compound	space group	case	method	result
orthorhombic PdGa6	No. 63	-	r2SCAN	450 nm reflectance 75 %; 550 nm reflectance 76 %; 633 nm reflectance 77 %; 650 nm reflectance 77 %
orthorhombic gallium dibromide (1 0 1) surface	No. 52	top layer Ga, then Br, from the bulk band edges	r2SCAN+rVV10	E_vac − E_CBM 3.34 eV
Mo2Al8Si	C2/m	-	r2SCAN	Mo 4d PDOS at EF (states/eV/Mo atom) 0.87; Al 3p PDOS at EF (states/eV/Al atom) 0.18; Si 3p PDOS at EF (states/eV/Si atom) 0.086
rhombohedral PbSi3Ge4	No. 160	-0.75% (0001) biaxial strain	r2SCAN	density of states within about 0.2 eV of the Fermi energy 0.127 states/eV per atom; total energy per atom referenced to zero strain 1.275 meV atom⁻¹; mean in-plane normal stress in the tension-positive convention -1.081 GPa